DFT results

DFT-r2SCAN gives LaIrPH (P4/nmm) an interband ε2 (0.5 eV) of 18, an interband ε2 (0.75 eV) of 15, an interband ε2 (1 eV) of 14, an interband ε2 (1.25 eV) of 20, an interband ε2 (1.5 eV) of 17 and an interband ε2 (2 eV) of 16.
DFT-r2SCAN predicts that Ga2Pd2Ba3 (#71) has an interband ε2 (3 eV) of 6.9 and an interband ε2 (5 eV) of 4.1.
DFT-r2SCAN predicts that Ga3Y8Se4S (#166) has an interband ε2 (3 eV) of 7.1 and an interband ε2 (5 eV) of 6.1.
DFT-r2SCAN gives ZnPt4La2Sb3 (#115) an interband ε2 (3 eV) of 11 and an interband ε2 (5 eV) of 8.1.
DFT-r2SCAN predicts that AlMn3Ti2 (#123) has an interband ε2 (0.5 eV) of 37, an interband ε2 (0.75 eV) of 51, an interband ε2 (1 eV) of 35, an interband ε2 (1.25 eV) of 22, an interband ε2 (1.5 eV) of 17 and an interband ε2 (2 eV) of 17.
DFT-r2SCAN predicts that Ir2YSi (#141) has an interband ε2 (0.5 eV) of 22, an interband ε2 (0.75 eV) of 25, an interband ε2 (1 eV) of 31, an interband ε2 (1.25 eV) of 33, an interband ε2 (1.5 eV) of 34 and an interband ε2 (2 eV) of 22.
DFT-r2SCAN predicts that CoLa2Ca2 (#123) has an interband ε2 (3 eV) of 7.9 and an interband ε2 (5 eV) of 2.5.
DFT-r2SCAN predicts that Ag2RhCa4 (#166) has an interband ε2 (3 eV) of 3.0 and an interband ε2 (5 eV) of 4.5.
DFT-r2SCAN gives In3ZrHf2 (#65) an interband ε2 (3 eV) of 16 and an interband ε2 (5 eV) of 12.
DFT-r2SCAN predicts that AgPtYLa (#216) has an interband ε2 (0.5 eV) of 95, an interband ε2 (0.75 eV) of 40, an interband ε2 (1 eV) of 18, an interband ε2 (1.25 eV) of 12, an interband ε2 (1.5 eV) of 9.1 and an interband ε2 (2 eV) of 7.1.
DFT-r2SCAN predicts that Ca3IrIn (Fmmm) has an interband ε2 (3 eV) of 6.7 and an interband ε2 (5 eV) of 5.8.
DFT-r2SCAN predicts that La3Si5 (#190) has an interband ε2 (3 eV) of 12 and an interband ε2 (5 eV) of 9.4.